{"compound": "cubic PbTiO₃(110) covered by FeSi-type PdGa(110)", "method": "r²SCAN+rVV10", "shortest distance across [Å]": 1.89, "interface dipole [eV]": 1.10}
{"compound": "Ti₃NbO₈", "space_group": "#65", "method": "WC", "calculated band gap [eV]": 0.00}
{"compound": "BaMg₂AuGa", "space_group": "#107", "method": "r²SCAN", "remark": "metallic, and in good metals electrons carry most of the heat", "bulk over shear modulus": 3.16, "longitudinal sound speed [km/s]": 3.32, "transverse sound speed [km/s]": 1.57, "mean sound speed [km/s]": 1.76, "Debye temperature [K]": 178, "minimum lattice thermal conductivity [W/(m K)]": 0.41}
{"compound": "In₃CrF₆", "space_group": "#225", "method": "HSE", "calculated least direct gap [eV]": 2.78}
{"compound": "HfZr2Ni3PdAs4", "space_group": "Pm", "method": "r²SCAN + SOC", "remark": "The undoped crystal's own electrons and holes change the coefficient by 10 μV/K or more up to 10²¹ per cm³ at 300 K, up to 10²¹ at 600 K and up to 10²¹ at 900 K, and the second set's often at heavier doping and lower temperature too. Those values, of which some even have their sign reversed, hang on the overlap, and on giving electrons and holes the same relaxation time. r2SCAN can close a real gap. HSE06 gives these bands no gap", "undoped Seebeck coefficient (third, 300 K) [μV/K]": -9, "undoped Seebeck coefficient (third, 600 K) [μV/K]": -34, "undoped Seebeck coefficient (third, 900 K) [μV/K]": -50}
{"compound": "Tl₂Cr₂SnSe₆", "space_group": "#12", "method": "r²SCAN+rVV10", "mean Bader charge (Tl) [e]": 0.59, "mean Bader charge (Cr) [e]": 1.27, "mean Bader charge (Sn) [e]": 1.37, "mean Bader charge (Se) [e]": -0.85}
{"compound": "HfSiO₄", "space_group": "#141", "system": "boron-boron pair (B_Si–B_Si)", "method": "HSE", "remark": "the host may rearrange around B_Si–B_Si(+1); a lower state of B_Si–B_Si(+1) may be missing; the host may rearrange around B_Si–B_Si(0)", "metastable transition level above valence band (+1/0) [eV]": 1.73, "metastable transition level below conduction band (+1/0) [eV]": 5.51}
{"compound": "C₁₂H₁₀Cl₂N₂Zn", "space_group": "#2", "method": "r²SCAN+rVV10", "electrons per atom (filled shells, N 2p)": 3.7, "band centre from the valence band top (filled shells, N 2p) [eV]": -4.60, "electrons per atom (filled shells, H 1s)": 0.7, "band centre from the valence band top (filled shells, H 1s) [eV]": -5.79, "electrons per atom (filled shells, Zn 3d)": 10, "band centre from the valence band top (filled shells, Zn 3d) [eV]": -4.93}
{"compound": "Ba2LaGaTe5", "space_group": "Cmc21", "method": "r²SCAN+rVV10", "electrons per atom (filled shells, Ba 5p)": 6.0, "band centre from the valence band top (filled shells, Ba 5p) [eV]": -12.88, "electrons per atom (filled shells, La 5d)": 1.9, "electrons per atom (filled shells, La 4f)": 0.2, "band centre from the valence band top (filled shells, La 4f) [eV]": -0.95, "electrons per atom (filled shells, Ga 4s)": 1.2}
{"compound": "ordered Zr₁.₅Ti₀.₅Zn", "space_group": "#123", "method": "r²SCAN", "volume [Å³ per atom]": 19.2}
{"compound": "CuMnO₂", "space_group": "#12", "method": "GW (G0W0@r²SCAN)", "quasiparticle weight at valence top": 0.65, "quasiparticle weight at conduction bottom": 0.66}
{"compound": "FeCo₃B₂", "space_group": "#42", "method": "GGA-PBEsol", "volume [Å³ per atom]": 8.5}
{"compound": "Hg₃ZnSeSTe₂", "space_group": "#156", "system": "3/3 superlattice", "method": "GGA-PBEsol", "reflectance at 589 nm [%]": 33.02, "refractive index at 589 nm": 3.495, "extinction coefficient at 589 nm": 0.816, "refractive index at 193 nm": 1.635, "extinction coefficient at 193 nm": 2.022}
{"compound": "SnTe₃", "space_group": "#166", "method": "r²SCAN", "formation energy [eV per atom]": 0.00}
{"compound": "Zr4Nb3", "space_group": "I4/mmm", "system": "on the lattice of Ta4Nb3", "method": "HSE", "calculated band gap [eV]": 0.00}
{"compound": "Cs₂LiAlCl₆", "space_group": "#225", "method": "GGA-PBEsol", "remark": "doubtful", "hole mass (harmonic mean over directions) [m_e]": 1.349}
{"compound": "LaCmZr₂O₇", "space_group": "#74", "method": "r²SCAN", "largest spin moment within a sphere [μB]": 6.36, "mean spin splitting in the top 1 eV of filled states [eV]": 0.037, "mean spin splitting in the bottom 1 eV of empty states [eV]": 0.026, "best other order less best altermagnet [meV per magnetic atom]": -0.1}
{"compound": "VFeIrGa", "space_group": "#216", "method": "r²SCAN", "volume [Å³ per atom]": 13.2}
{"compound": "wurtzite ZnO", "space_group": "P63mc", "system": "In on Zn's site next to a vacancy of Zn", "method": "HSE", "transition level above valence band (+1/0) [eV]": 0.42, "transition level below conduction band (+1/0) [eV]": 2.11, "transition level above valence band (0/-1) [eV]": 0.80, "transition level below conduction band (0/-1) [eV]": 1.73}
{"compound": "BaHfInP₃", "space_group": "#63", "method": "r²SCAN", "density [g/cm³]": 5.86, "energy above competing phases [meV/atom]": 121, "cohesive energy [eV/atom]": 4.42}
{"compound": "SnPt₃S₈", "space_group": "#10", "system": "nanosheet, 2-layer stack", "method": "rVV10", "surface ionization energy [eV]": 6.08}
{"compound": "Na₃Sn₂ClF₆", "space_group": "#167", "system": "terbium incorporated on the sodium sublattice, multiplicity 12, Wyckoff letter c, fractional position 0, 0, 0.18", "method": "r²SCAN with HSE06 band edges", "remark": "further charges may be stable", "zero phonon line (hole capture at charge +1) [eV]": 2.61, "relaxation energy (hole capture at charge +1) [eV]": 1.20, "mean phonon energy (hole capture at charge +1) [meV]": 36, "lower bound on the Huang Rhys factor (hole capture at charge +1)": 33.7, "classical barrier to nonradiative capture (hole capture at charge +1) [eV]": 0.41, "emission peak if radiative (hole capture at charge +1) [eV]": 1.41}
{"compound": "BaCaO2", "space_group": "Pnma", "system": "F on O's site, site 4c at 0.16 0.25 0.75, in the growth that favours it most", "method": "r²SCAN with HSE06 band edges", "remark": "further charges may be stable", "formation energy with Fermi level at valence band top (charge +1) [eV]": -3.02}
{"compound": "Sc6SbAs3S2", "space_group": "C2/m", "method": "r²SCAN", "reflectance (450 nm) [%]": 37, "reflectance (550 nm) [%]": 34, "reflectance (633 nm) [%]": 32, "reflectance (650 nm) [%]": 32}
{"compound": "Zr₄C₂SbAs", "space_group": "#187", "method": "r²SCAN", "states at Fermi level with spin-orbit coupling [per eV per atom]": 0.62}
{"compound": "non-crystalline ZnO-Ga₂O₃ (27.4 mol% Ga₂O₃, balance ZnO)", "method": "r²SCAN+rVV10", "remark": "a learned potential made the glass", "density [g/cm³]": 5.309, "Young's modulus [GPa]": 94.903, "mean coordination of the cations": 4.299, "mean bond length [Å]": 1.935, "formation energy [eV/atom]": -1.773}
{"compound": "F-43m ZnTe(100) on F-43m InP(100), fit 2", "method": "r²SCAN+rVV10 with HSE06 band edges", "valence offset (film less substrate) [eV]": 0.60}
{"compound": "VFe₂Pd₆", "space_group": "#69", "system": "(010) facet, film thickness 11.2 Å", "method": "MS0", "remark": "doubtful", "calculated band gap [eV]": 0.00}
{"compound": "Zr₃TaSi₂", "space_group": "#42", "method": "r²SCAN", "bulk modulus [GPa]": 152}
{"compound": "La₂W₂O₉", "space_group": "#2", "system": "(100) facet, top layer O, then La, from the bulk band edges", "method": "r²SCAN", "surface ionization energy [eV]": 6.65}
{"compound": "alpha-W", "method": "r²SCAN", "states at the Fermi level per eV per atom of its element (W 5d)": 0.32}
{"compound": "CaSn₅Te₆", "space_group": "#12", "method": "r²SCAN+rVV10", "energy above hull [meV/atom]": 21, "cohesive energy [eV/atom]": 3.42, "density [g/cm³]": 6.06, "formation energy with spin-orbit coupling [eV/atom]": -0.522}